Calculated properties

With Boltzmann equation in r2SCAN+rVV10, we obtain for spinel CuInSnS4 (space group Imma, no. 74) a coherence fraction κ_C/(κ_P + κ_C) at 300 K from r2SCAN BTE calculations of 4.27 %, an anisotropy factor κ_lat(max)/κ_lat(min) at T = 300 K from the BTE with the r2SCAN meta-GGA of 1.27, a worst-direction phonon thermal conductivity k_ph at 300 K (Boltzmann transport, r2SCAN) of 4.28 W m-1 K-1, a mean phonon Γ/ω (r2SCAN+vdW, 300 K) of 2.3 % and a mean κ_lat at T = 300 K obtained by solving the phonon Boltzmann equation with r2SCAN force constants of 4.96 W m-1 K-1.
With Boltzmann equation in r2SCAN, we obtain for monoclinic Bi2Te2O5(TeO3)2 a coherence fraction κ_C/(κ_P + κ_C) at 300 K from r2SCAN BTE calculations of 64.44 % and an average frequency-normalised phonon broadening at 300 K at the r2SCAN level of 6.0 %.